formula; space group; theory; states at the Fermi level [per eV per atom]
NbRhAl; P6₃/mmc; r2SCAN; 0.42
AgPtO₃; Fd3̄m; r2SCAN; 0.54
Ba₂Ga₅Al₃; P4̄m2; r2SCAN; 0.23
La2Ru2Ga; C2/c; r2SCAN; 0.41
Hf2Zr2C3; C2/m; r2SCAN; 0.32
Nb5Rh6Cu; Immm; r2SCAN; 0.65
Co₂Ni₇; P3̄1m; r2SCAN; 0.97
YNi₂Cu; R3̄m; r2SCAN; 0.47
SrFe₅As₃; Cmcm; r2SCAN; 0.30
Ta4InC2As; P-6m2; r2SCAN; 0.39
LaAu₂Zn₅; Immm; r2SCAN; 0.44
Mg₂Co₅GaB₂; P4/mbm; r2SCAN; 0.40